Ti2Pd2Sn intermetallic (R-3m) by r2SCAN → magnetic moment per atom 0.42 μ_B/atom
Zr3Tc2Ag intermetallic (P4/mmm) by r2SCAN+rVV10 → magnetic moment per atom 0.00 μ_B/atom
LaZn intermetallic (Cmcm) by r2SCAN → magnetic moment per atom 0.13 μ_B/atom
copper cobalt fluoride (CuCo2F9) (C2) by r2SCAN+U → magnetic moment per atom 0.00 μ_B/atom
orthorhombic dicobalt silicide by OFR2 → magnetic moment per atom 0.32 μ_B/atom
magnesium molybdenum nitride (MgMoN2) (R-3m) by r2SCAN → magnetic moment per atom 0.00 μ_B/atom
La2MnIr3Ge4 (P-4m2) by r2SCAN → magnetic moment per atom 0.00 μ_B/atom
Sr2RhSe3F (Pca2_1) by r2SCAN → magnetic moment per atom 0.00 μ_B/atom